r2SCAN, against HSE06's band edges run on YSc3O6 (space group P21/m), Ca on Sc's site finished: defect acceptor level above the valence band edge = 0.54 eV, min(ET − EV, EC − ET) for the deepest defect level = 0.54 eV
r2SCAN, against HSE06's band edges run on cubic ordered ZnSe0.875S0.125 (space group No. 216), substitutional Au impurity at the Zn site finished: defect acceptor level above the valence band edge = 1.01 eV, min(ET − EV, EC − ET) for the deepest defect level = 1.01 eV
r2SCAN, against HSE06's band edges run on triclinic BeInAl2AsSe3S (space group No. 1), substitutional N impurity at the Se site finished: defect acceptor level above the valence band edge = 0.72 eV, min(ET − EV, EC − ET) for the deepest defect level = 0.72 eV